Calculated properties

PET-OMat-S (machine-learned potential) run on IrCo4 in I4/mmm finished: formation energy = 0.1 eV per atom
r2SCAN run on lithium oxide Li9O4 in P-31m finished: formation energy = -1.8 eV per atom